Computed values

crystal; space group; functional; convex hull distance ΔE_hull [meV/atom]; atomization energy per atom [eV atom⁻¹]; calculated density [g cm⁻³]; formation enthalpy with spin-orbit coupling [eV atom⁻¹]
Ba3 Ca1 O9 Os2; P-3m1, trigonal; r2SCAN meta-GGA; 0.0; 5.73; 7.69; -2.403